YPtPdIn in F-43m
functional: PBEsol
unit-cell volume: 300.3 Å³
number of atoms in the cell: 16

Sc2H2IBr3 in P3m1
functional: HSE06+D3
volume of the unit cell (Z = 1): 166.7 Å³

Zn3SiAl in P6_3mc
functional: PBEsol
volume of the conventional unit cell (Z = 2): 147.6 Å³

Cs2Li3I5 in C2/m
functional: r²SCAN
cell volume V: 790.0 Å³
number of formula units Z: 2

ZnGeAs2 in R3m
functional: PBEsol
volume of the conventional unit cell (hexagonal axes): 270.4 Å³
number of formula units Z: 3

Ba2ZrSnO6 in P4/mmm
functional: PBEsol
volume of the conventional unit cell (Z = 1): 143.1 Å³

Ag2ZnF4 in I4/mmm
functional: PET-MAD-S 1.6 (machine-learned potential)
unit cell volume: 191.2 Å³
number of formula units Z: 2

CoNiBeAl in F-43m
functional: r²SCAN
cell volume: 164.5 Å³
number of atoms in the cell: 16
volume per atom: 10.28 Å³